* Ru11ReO47Br (P1, no. 1): optB86b-vdW unit-cell volume (60 atoms) 969.0 Å³, volume per atom 16.15 Å³
* Dy2NiAl12 (P4/nbm, no. 125): PBE unit-cell volume (30 atoms) 559.8 Å³
* Mg2PbHg4Te7 (R3m, no. 160): HSE06 unit-cell volume (hexagonal axes) 1531 Å³, number of formula units Z 3, volume per atom 36.45 Å³
* PdAl4F15 (C2, no. 5): r2SCAN unit-cell volume (80 atoms) 880.8 Å³
* Mo7Ag (C2/m, no. 12): PET-OMat-S (machine-learned potential) unit-cell volume (Z = 2) 255.3 Å³, volume per atom 15.95 Å³
* D022 NbNi3: vdW-DF-cx unit-cell volume (8 atoms) 95.39 Å³, volume per atom 11.92 Å³
* SbTeI (antimony telluroiodide) (C2/m, no. 12): HSEsol unit-cell volume (Z = 4) 418.6 Å³, volume per atom 34.88 Å³
* VTa4MoC6 (P-3m1, no. 164): r²SCAN+D3(BJ)-ATM unit-cell volume (Z = 1) 127.1 Å³
* Fe3Al2 (Fdd2, no. 43): CHGNet 0.3.0 (machine-learned potential) unit-cell volume (Z = 8) 485.5 Å³
* arsenolamprite (arsenic): r²SCAN+D3(BJ) unit-cell volume 187.1 Å³, number of atoms in the cell 8
* LiSrAs (P6_3/mmc, no. 194): r²SCAN+rVV10 unit-cell volume 140.8 Å³, number of atoms in the cell 6
* Sc6Sb2PS3 (C2/m, no. 12): PBEsol unit-cell volume (24 atoms) 470.8 Å³, volume per atom 19.62 Å³
* Cu2HgO4 (I4_1/amd, no. 141): r2SCAN unit-cell volume 348.7 Å³, number of atoms in the cell 28
* RhNiZn2 (P4/mmm, no. 123): vdW-DF-cx unit-cell volume (Z = 1) 50.08 Å³, volume per atom 12.52 Å³
* Ag2SiSe3 (Cc, no. 9): PBEsol unit-cell volume (Z = 4) 572.5 Å³
* Rb2MnF5Br (I4mm, no. 107): PBEsol unit-cell volume (Z = 2) 351.1 Å³
* AlAsO4 (aluminum arsenate) (I-4, no. 82): MACE-MPA-0+D3(BJ) (machine-learned potential) unit-cell volume (12 atoms) 199.7 Å³
* Nb4Si (P4/nbm, no. 125): r2SCAN unit-cell volume (Z = 10) 859.5 Å³
* TbTiVN4 (Pna21): r2SCAN unit-cell volume 366.8 Å³, number of formula units Z 4, volume per atom 13.10 Å³
* TaSe2 (P63/mmc): LDA unit-cell volume 126.2 Å³, number of atoms in the cell 6
* Zn3SiTe (Pmmm): LDA unit-cell volume 102.4 Å³, number of atoms in the cell 5
* CeCuZn7Co15S32 (R3m, no. 160): r2SCAN unit-cell volume (hexagonal axes) 2698 Å³, number of formula units Z 3, volume per atom 16.06 Å³
* GaGe2Sb (I-42d, no. 122): r²SCAN+rVV10 unit-cell volume 411.0 Å³, number of formula units Z 4
* InGaAlP3 (Cm): GFN1-xTB (tight binding) unit-cell volume 276.8 Å³, number of formula units Z 2